DFT results

V4CN [P2_1/c]; DFT-r2SCAN (remark: metallic, and in good metals electrons carry most of the heat); B/G 1.78; longitudinal wave speed cL 8.76 km/s; transverse sound velocity 4.97 km/s; average elastic wave velocity vm 5.52 km/s; T_Debye 750 K; amorphous limit of the lattice thermal conductivity 2.2 W m-1 K-1